DFT results

GGA-PBEsol predicts that BaSc2HfO6 (P4/mmm) has a volume of the conventional unit cell (Z = 1) of 126.6 Å³ and a volume per atom of 12.66 Å³.
GGA-PBE gives NaMgLaMoO6 (F-43m) a volume of the conventional unit cell (Z = 4) of 487.8 Å³.
HSE gives TiNb2V (F-43m) a cell volume (Z = 4) of 262.3 Å³.
r2SCAN+rVV10 predicts that (OF2)(PF5) (C2/m) has a volume of the unit cell (Z = 4) of 468.4 Å³.
AM05 gives PdPtSb2 (P-3m1) a unit cell volume (4 atoms) of 81.00 Å³.
r²SCAN gives PbTi2SnW2O12 (C2) a conventional cell volume (36 atoms) of 444.2 Å³ and a volume per atom of 12.34 Å³.
MS1 predicts that SrMgZnN2 (I4mm) has a unit-cell volume (10 atoms) of 163.6 Å³.
r2SCAN+D4 predicts that Li2Cd2In2Te5Se (P1) has a unit cell volume of 386.3 Å³ and a number of atoms in the cell of 12.
r²SCAN gives CaAuZn2 (P21/m) a unit-cell volume (8 atoms) of 155.6 Å³ and a volume per atom of 19.45 Å³.
r²SCAN gives LiTlUS3 (Cmcm) a unit cell volume (Z = 4) of 595.7 Å³.
optB86b-vdW gives apatite pentacalcium fluoride triphosphate a conventional cell volume (Z = 2) of 522.1 Å³.
r2SCAN+rVV10 predicts that GaNbWS5 (P3) has a volume of the conventional unit cell of 955.2 Å³, a number of atoms in the cell of 48 and a volume per atom of 19.90 Å³.
GGA-PBEsol predicts that Ca2HfSe4 (I4/mmm) has a volume of the unit cell of 379.9 Å³ and a number of atoms in the cell of 14.
PET-MAD-S 1.6 (machine-learned potential) gives In2GaAlP4 (Cm) a cell volume V of 366.2 Å³ and a number of formula units Z of 2.
r2SCAN+rVV10 gives InBr2F (C2/m) a unit-cell volume (16 atoms) of 450.1 Å³.
MACE-MPA-0 (machine-learned potential) predicts that TiSiN2O (Cc) has a unit cell volume (Z = 4) of 287.4 Å³.